DFT-r2SCAN gives Li2Cu2HfS4 (R-3m) a unit cell volume (hexagonal axes) of 456.3 Å³ and a number of atoms in the cell of 27.